Simulation summary

Sc3As2S (P-3m1) | GGA-PBEsol | bulk modulus 96 GPa
Zr2Ta4Al3C3 (C2/c, #15) | r²SCAN | states at the Fermi level 0.35 per eV per atom
Na2Zn3Ge3P4S4 (P-4, #81) | HSE | calculated band gap 2.25 eV
Li3BS3 (Pnma, #62) | r²SCAN | shear modulus 13.3 GPa | Young's modulus 34.4 GPa | Poisson ratio 0.30 | density 1.68 g/cm³ | hydrostatic bulk modulus 28.0 GPa | universal anisotropy index 0.41